formula & space group & functional & remark & highest zone-center phonon [cm-1] \\
\hline
K$_2$ZrTaC$_6$ & Fm$\bar{3}$m, no. 225 & MACE-MPA-0 (machine-learned potential) & without LO-TO splitting & 670 \\